* GaInBa$_2$O$_5$ in Imma, No. 74, O-site N (N$_{O}$), 4c site (0.25, 0.25, 0.25), most favorable growth conditions for this defect: r2SCAN with HSE06 band edges formation energy E$_f$ of the defect with charge 0 for a Fermi level at the top of the valence band 2.59 eV, formation energy E$_f$ of the defect with charge -1 for a Fermi level at the top of the valence band 3.94 eV
* InAg$_5$Mg$_2$ in Pbam, No. 55: r2SCAN imaginary part of the dielectric constant due to interband transitions at 0.5 eV 69, imaginary part of the dielectric constant due to interband transitions at 0.75 eV 38, imaginary part of the dielectric constant due to interband transitions at 1 eV 18, imaginary part of the dielectric constant due to interband transitions at 1.25 eV 12, imaginary part of the dielectric constant due to interband transitions at 1.5 eV 13, imaginary part of the dielectric constant due to interband transitions at 2 eV 14
* Li2AlF5 in Cmcm: r2SCAN + spin-orbit coupling spin splitting of the valence band 0.00 meV, valence-band spin-splitting constant 0.00 eV Å, spin splitting of the conduction band 0.00 meV, spin-splitting coefficient α for conduction electrons 0.00 eV Å
* Mn2Sn3O8 in C2/m: HSE06 computed E$_g$ 2.1 eV
* LaInS2 in Pmma: MACE-MPA-0 (machine-learned potential) E$_f$ -1.1 eV/atom
* ZnSnP$_2$ (101) (I$\bar{4}$2d) on a CuInS$_2$ (101) (I$\bar{4}$2d) substrate, fit 2: r2SCAN+rVV10 interfacial separation energy per unit area 1.12 J m-2, minimum distance across the interface 2.19 Å
* Ni$_2$Co$_3$Ba in P6/mmm, No. 191: r2SCAN (remark: without LO-TO splitting) highest optical phonon frequency at Γ 250 cm⁻¹
* amorphous Ta2O5, Cr on Ta's site: HSE06 (remark: this method failed its lab check; a learned potential made the glass) σ[ε(+1/0)] over sites, level referenced to the VBM 0.34 eV, σ[ε(0/-1)] over sites, level referenced to the VBM 0.20 eV, σ[ε(-1/-2)] over sites, level referenced to the VBM 0.36 eV, σ[ε(-2/-3)] over sites, level referenced to the VBM 0.35 eV, σ[ε(0/-2)] over sites, level referenced to the VBM 0.18 eV
* PdHg$_2$Na$_3$O$_6$ in C2/m, No. 12: r2SCAN total DOS at the Fermi energy calculated with SOC 0.18 per eV per atom
* strontium scandate in Pnma, No. 62: r2SCAN energy above hull (E$_{hull}$) 0.0 meV per atom, E$_{coh}$ 6.68 eV/atom, density 4.60 g/cm³ [observed: density 4.59 g/cm³]
* Hf2Pd9Cu in P4/mmm: r2SCAN unscreened intraband plasma energy 3.89 eV, lowest principal unscreened plasma frequency 2.38 eV, ħω of the lowest plasmon 9.42 eV, solar absorptivity of the opaque material 44 %, T$_{lum}$ (film thickness 10 nm) 12 %, width of the energy range where the principal components of Re ε differ in sign 0.00 eV
* niobium monoselenide in Cmcm, No. 63, cell parameters taken from VSe: r2SCAN mean nearest-neighbour (NN) spacing 2.638 Å, mean distance between the niobium site and the 6 closest atoms 2.644 Å
* Zn$_8$NiSc$_3$ in R3m, No. 160: r2SCAN average Bader charge of Sc 1.48 e, average Bader charge of Ni -0.41 e, average Bader charge of Zn -0.50 e
* ordered Ga$_{0.25}$Al$_{0.75}$N in P$\bar{4}$3m, No. 215: r2SCAN + spin-orbit coupling spin splitting of the valence band 0.00 meV, spin splitting of the conduction band 0.00 meV
* RhYPO in P4/nmm, No. 129: r2SCAN unscreened plasma frequency 3.49 eV, rms band velocity at the Fermi level 4.38 ×10⁵ m/s, product of resistivity and mean free path 20.2 ×10⁻¹⁶ Ω m², min. plasma freq. 0.28 eV, max. plasma freq. 4.27 eV, ρλ product along the best axis 13.5 ×10⁻¹⁶ Ω m²
* Hf$_3$NiS$_6$ in P2$_1$/m, No. 11: r2SCAN density 6.54 g/cm³, formation energy with respect to competing phases 5 meV per atom, E$_{coh}$ 5.77 eV/atom
* CaBa$_2$B$_2$SeS$_5$ in Cm, No. 8: SevenNet-l3i5+D3(BJ) (machine-learned potential) bulk modulus B$_0$ 42 GPa
* PtAcI in P$\bar{3}$m1, No. 164: r2SCAN+rVV10 electron effective mass in the ab plane 0.73 mₑ, electron effective mass along the c axis 2.3 mₑ
* CaSnWO6 in P-31c, at 300 K: r2SCAN lattice thermal conductivity along the a axis within a single 100 nm grain 4.2 W m-1 K-1, lattice thermal conductivity along the b axis within a single 100 nm grain 4.2 W m-1 K-1, lattice thermal conductivity along the c axis within a single 100 nm grain 2.2 W m-1 K-1
* Fr$_2$SiP$_2$ in Ibam, No. 72: r2SCAN+rVV10 average Bader charge of Fr 0.75 e, average Bader charge of Si 1.90 e, average Bader charge of P -1.70 e
* ZnNiTi$_2$ in P4/mmm, No. 123: r2SCAN imaginary part of the dielectric constant due to interband transitions at 3 eV 16, imaginary part of the dielectric constant due to interband transitions at 5 eV 9.4
* NaTlBe2F6 in C2/c: r2SCAN electron DOS mass m$_{de}$ 0.81 mₑ, effective density of states for electrons at T = 300 K 1.8e+19 per cm³, energy separation to the next conduction band 0.33 eV, effective mass of holes 4.7 mₑ, hole density-of-states effective mass 8.4 mₑ, effective density of states in the valence band at 300 K 6.1e+20 per cm³
* a-HfYSiO$_x$ (Hf:Y:Si = 50:26:24): r2SCAN+rVV10 (remark: a learned potential made the glass) average Hf Born effective charge Z* 4.78 e, average O Born effective charge Z* -2.25 e, average Si Born effective charge Z* 3.43 e, average Y Born effective charge Z* 3.87 e
* Pt$_8$Pd$_2$Sb in C2/m, No. 12: r2SCAN imaginary part of the dielectric constant due to interband transitions at 3 eV 13, imaginary part of the dielectric constant due to interband transitions at 5 eV 5.5
* NiCu$_2$GeO$_4$ in Fmm2, No. 42: r2SCAN+U unsigned quadrupole coupling constant (QCC) of Ni 35.1 MHz, highest-frequency Ni NQR line 17.8 MHz, germanium electric field gradient (V$_{zz}$) 2.44 ×10²¹ V/m², quadrupole asymmetry parameter for germanium 0.87, unsigned quadrupole coupling constant (QCC) of Ge 11.6 MHz, highest-frequency Ge NQR line 1.81 MHz
* ZnGa2Te3S in P1: r2SCAN+rVV10 shifted to the HSE06 gap computed excess of the optical onset over the energy gap 0.28 eV, direct absorption onset at α = 10 μm⁻¹ 2.71 eV, coefficient of direct absorption for 589 nm light 0.17 per μm, maximum theoretical PV efficiency for a 0.5-micrometer-thick absorber (direct absorption only) 16.2 %
* TaMoZn4 in F-43m: r2SCAN rigidity modulus 110 GPa, Young's modulus E 274 GPa, Poisson ratio (ν) 0.24, density 10.6 g/cm³, K 178 GPa, A^U 0.02
* IrFeKP$_2$ in I$\bar{4}$m2, No. 119: r2SCAN phosphorus electric field gradient (V$_{zz}$) 2.80 ×10²¹ V/m², quadrupole asymmetry parameter for phosphorus 0.08
* IrNb$_3$ in Pm$\bar{3}$n, No. 223: r2SCAN degree of cancellation of the positive thermal expansivity contribution by negative-γ phonon modes at T = 300 K (r2SCAN meta-GGA) 0.00 %, r2SCAN full-QHA average linear CTE at 300 K 5.4 10⁻⁶/K, classical-limit thermal pressure coefficient (r2SCAN) 3.77 MPa/K
* K3Ce3SnSe8 in R-3m: r2SCAN+rVV10 on-site magnetic moment m_Ce 0.86 Bohr magnetons
* SeIBr in Cm, No. 8: r2SCAN+rVV10 shifted to the HSE06 gap principal refractive index at 589 nm (27° from a) 2.45, index of refraction along b at a wavelength of 589 nm 2.89, 589 nm refractive index for polarization 31° off the c-axis 3.67
* Al$_2$GaAs$_3$ in Cc, No. 9, holes: r2SCAN + spin-orbit coupling peak relaxation-time-normalized power factor at 300 K 9.8 ×10¹⁰ W/(m K² s), peak relaxation-time-normalized power factor at 600 K 35 ×10¹⁰ W/(m K² s), peak relaxation-time-normalized power factor at 900 K 67 ×10¹⁰ W/(m K² s)